Simulation summary

| crystal | space group | theory | remark | net moment [μB per formula unit] |
|---|---|---|---|---|
| ScV3O6 | R3 | OFR2 | other calculations of this phase find no net moment | 6.0 |
| Al13Ti7 | Pmmm | r2SCAN meta-GGA | - | 0.00 |
| Ca2Fe2MnO8 | C2 | r2SCAN+U | - | 0.00 |
| O4STi | P-42m | r2SCAN+U+rVV10 | the magnetic order is undecided | 0.25 |
| Ga2MgPd2Sn | R3m | DFT-LDA | - | 0.00 |
| RuCoNi2PtAl5 | Amm2 | DFT (PBEsol) | another spin order may be lower | 0.86 |
| Co5Nb | Cmmm | r2SCAN meta-GGA | - | 6.5 |
| O7Rb4V2 | C2/m | PBE+U | - | 0.00 |
| CaDySi2 | Pmmn | r2SCAN meta-GGA | 4f moments left out | 0.00 |
| Li9Ru18Sc26 | P4mm | MS2 | - | 0.00 |
| FeMnO6V2 | R3 | PBE+U | another spin order may be lower | 13.0 |
| Pd5Sn3 | Pbam | DFT (PBE) | - | 0.00 |